First-principles data

Formula & Space group & Theory & Result \\
\hline
Li3(NH3)12AsSe4 & I-43m & r2SCAN+rVV10 shifted to the HSE06 gap & onset of direct absorption at 10 per μm 3.52 eV; direct absorption at 589 nm 0.00 per μm; efficiency of an ideal solar cell 0.5 μm thick by direct absorption 1.1 % \\
TlRbFr$_2$Cl$_6$ & Fm$\bar{3}$m & r2SCAN+rVV10 shifted to the HSE06 gap & onset of direct absorption at 10 per μm 4.45 eV; direct absorption at 589 nm 0.00 per μm; efficiency of an ideal solar cell 0.5 μm thick by direct absorption 0.0 % \\
Cs2KTlF6 & Fm-3m & r2SCAN shifted to the HSE06 gap & onset of direct absorption at 10 per μm 6.84 eV; direct absorption at 589 nm 0.00 per μm; efficiency of an ideal solar cell 0.5 μm thick by direct absorption 0.0 % \\
RbAg2CeCl8 & P-1 & r2SCAN+rVV10 shifted to the HSE06 gap & onset of direct absorption at 10 per μm 0.44 eV; direct absorption at 589 nm 10 per μm; efficiency of an ideal solar cell 0.5 μm thick by direct absorption 10.6 % \\
C$_{30}$H$_{12}$F$_6$N$_2$O$_2$S$_4$ & P$\bar{1}$ & r2SCAN+rVV10 shifted to the HSE06 gap & onset of direct absorption at 10 per μm 2.09 eV; efficiency of an ideal solar cell 0.5 μm thick by direct absorption 11.0 % \\
CdLi$_6$I$_8$ & Fm$\bar{3}$m & r2SCAN+rVV10 shifted to the HSE06 gap & onset of direct absorption at 10 per μm 4.82 eV; direct absorption at 589 nm 0.00 per μm; efficiency of an ideal solar cell 0.5 μm thick by direct absorption 1.6 % \\
OsNa$_4$O$_5$ & I4 & r2SCAN shifted to the HSE06 gap & onset of direct absorption at 10 per μm 1.76 eV; efficiency of an ideal solar cell 0.5 μm thick by direct absorption 21.2 % \\